Computed values

When a substitutional selenium dopant next to a substitutional tin dopant in diamond cubic Si in Fd-3m, No. 227 is calculated with HSE06 hybrid DFT (remark: shallow levels aren't counted), the highest stable charge state is 2 e and the minimum stable defect charge q is 0 e.